First-principles data

Nb3AlC2 (P6_3/mmc) by TM → volume of the conventional unit cell (12 atoms) 159.3 Å³